Calculated properties

Within HSE06, Mn6Fe3Co2Ni [Cc, monoclinic] is found to have a N(E) within ~0.4 eV of EF of 0.805 states/eV per atom. The point defect Sc_{Cu} in Pt7Cu [Fm-3m, cubic] (1/4 substitution) was studied in N12 (remark: doubtful), where its N(E) within ~0.4 eV of EF equals 1.102 states/eV per atom. TiWCo4Ru2Al4 [Pmm2, orthorhombic] was studied in r2SCAN, where its N(E) within ~0.4 eV of EF equals 0.364 states/eV per atom, its spin polarisation of the electronic states near the Fermi level equals 49.86 %, its highest spin magnetic moment among all atomic sites equals 1.327 μ_B and its E_mix (ref. TiWRu6Al4 and TiWCo6Al4, both Pmmm) equals 13.32 meV atom⁻¹. Within v2-sregTM, V2RhNi8 [C2/m, monoclinic] is found to have a N(E) within ~0.4 eV of EF of 1.164 states/eV per atom.